r²SCAN+rVV10 run on Cd6ClHS7Zn in Pmn21 finished: magnetic moment per atom = 0.00 μB per atom
DFT-r2SCAN run on Ti8NiPd3 in P4/mmm finished: mean atomic volume = 15.6 Å³ per atom
r²SCAN+rVV10 run on BaAg2SnSe4 in I222, self-trapped hole (remark: no self-trapped carrier was found) finished: trapping energy E_trap = 0.00 eV
HSE06+D3 run on C6F8O4 in P-1 finished: theoretical Eg^dir = 4.570 eV
r²SCAN with HSE06 band edges run on θ-Al2O3 in C2/m, interstitial Al (remark: further charges may be stable) finished: transition level (3+/+) above Ev = 4.57 eV, transition level (3+/+) below Ec = 1.99 eV
DFT-r2SCAN run on CaPd3Si2 in P6/mmm finished: average net Bader charge per Ca atom = 1.47 e, average net Bader charge per Pd atom = -0.76 e, average net Bader charge per Si atom = 0.41 e
DFT-r2SCAN run on BaCr2O8Tl2 in R-3m finished: bulk modulus K = 43 GPa
r²SCAN with HSE06 band edges run on In2Ti2O7 in C2/m, interstitial O, in the growth that favours it most (remark: further charges may be stable) finished: charge-state +2 formation energy (EF at the VB maximum) = 0.21 eV, charge-state +1 formation energy (EF at the VB maximum) = 1.05 eV, charge-state 0 formation energy (EF at the VB maximum) = 2.21 eV, charge-state -1 formation energy (EF at the VB maximum) = 4.92 eV, charge-state -2 formation energy (EF at the VB maximum) = 7.57 eV